compound & symmetry & theory & remark & result \\
\hline
YScSi2O7 & C2 & SevenNet-l3i5 (machine-learned potential) & - & volume of the conventional unit cell (22 atoms) 275.3 Å³ \\
Zn₂BeSe₃ & Cc & r2SCAN & - & volume of the conventional unit cell 497.5 Å³; number of atoms in the cell 24; volume per atom 20.73 Å³ \\
Zr₄BN & Imma & r2SCAN & - & volume of the conventional unit cell 423.1 Å³; number of formula units Z 4 \\
AgMnO₂ & P2/c & PBEsol & - & volume of the conventional unit cell 94.75 Å³; number of atoms in the cell 8; volume per atom 11.84 Å³ \\
In₂Ga₃Sb₂As₃ & Imm2 & r2SCAN & - & volume of the conventional unit cell 548.6 Å³; number of formula units Z 2; volume per atom 27.43 Å³ \\
YInB2N4 & Pmmm & PBEsol & - & volume of the conventional unit cell (8 atoms) 84.28 Å³; volume per atom 10.54 Å³ \\
CaRhN & P42/mmc & HSE06 & - & volume of the conventional unit cell (Z = 2) 97.66 Å³; volume per atom 16.28 Å³ \\
GaAlN₂ & R3m & revPBE+D3(BJ) & - & volume of the conventional unit cell (hexagonal axes) 130.4 Å³; number of atoms in the cell 12 \\
ErCo₃Si₂ & Imma & PBE & - & volume of the conventional unit cell 322.6 Å³; number of formula units Z 4; volume per atom 13.44 Å³ \\
B2 ScRu & - & r2SCAN & - & volume of the conventional unit cell (Z = 1) 32.56 Å³ \\
SrPbTi2O6 & Fm-3m & PBEsol & - & volume of the conventional unit cell 478.8 Å³; number of atoms in the cell 40 \\
CsLu₂Cu₃Se₅ & Cmcm & r2SCAN & - & volume of the conventional unit cell 1016 Å³; number of formula units Z 4; volume per atom 23.08 Å³ \\
Zr2CuAl & P4/mmm & HSE06 & - & volume of the conventional unit cell (Z = 1) 72.39 Å³ \\
SrPt₅Si₁₂ & C2/m & r2SCAN & - & volume of the conventional unit cell (Z = 4) 1212 Å³; volume per atom 16.84 Å³ \\
rock-salt mercury telluride & - & PBEsol & - & volume of the conventional unit cell (Z = 4) 216.2 Å³ \\
lanthanum polonide & Fm3̄m & PET-MAD-S 1.6 (machine-learned potential) & - & volume of the conventional unit cell 286.1 Å³; number of formula units Z 4 \\
nickel phosphorus trisulfide & C2/m & PBE+D3 & D3 may have made this false & volume of the conventional unit cell 353.0 Å³; number of atoms in the cell 20 \\
K2BiSbO6 & R3 & LDA & - & volume of the conventional unit cell (hexagonal axes, Z = 3) 474.3 Å³ \\
Ga₂S₂Te & I4₁md & PBE & - & volume of the conventional unit cell 540.4 Å³; number of atoms in the cell 20; volume per atom 27.02 Å³ \\
La₄Ga₉Ge & Amm2 & r2SCAN & - & volume of the conventional unit cell 633.1 Å³; number of formula units Z 2 \\
C₆H₈BaN₆O₈ & P1̄ & r2SCAN+rVV10 & - & volume of the conventional unit cell (58 atoms) 552.7 Å³ \\
AlVS₄ & Cmmm & SevenNet-0 (machine-learned potential) & - & volume of the conventional unit cell 225.9 Å³; number of atoms in the cell 12 \\
ZrMnIrGe & F-43m & MS2 & - & volume of the conventional unit cell (Z = 4) 235.4 Å³; volume per atom 14.71 Å³ \\
SrPbBr & R-3m & SevenNet-l3i5 (machine-learned potential) & - & volume of the conventional unit cell (hexagonal axes, Z = 6) 636.5 Å³; volume per atom 35.36 Å³ \\
Cr2Ga & I4/mmm & r2SCAN & - & volume of the conventional unit cell 73.22 Å³; number of formula units Z 2 \\
HfCr₃Al₂C₂ & P3m1 & HSE06 & - & volume of the conventional unit cell 96.05 Å³; number of atoms in the cell 8 \\
Ca₃Mg₄Sc & P4/mmm & r2SCAN+D3(BJ) & - & volume of the conventional unit cell (8 atoms) 226.9 Å³ \\
GdGa₁₈B₅N₂₄ & P1 & HSEsol & - & volume of the conventional unit cell 496.3 Å³; number of formula units Z 1 \\
AuPdSn & Imm2 & PBEsol & - & volume of the conventional unit cell (Z = 2) 115.4 Å³ \\
TaV2MoP4 & Pmm2 & LDA & - & volume of the conventional unit cell 109.6 Å³; number of atoms in the cell 8 \\
CoAs & P63/mmc & r2SCAN & - & volume of the conventional unit cell (4 atoms) 53.71 Å³ \\
NbTaMo & I4mm & r2SCAN & - & volume of the conventional unit cell (6 atoms) 102.6 Å³; volume per atom 17.11 Å³ \\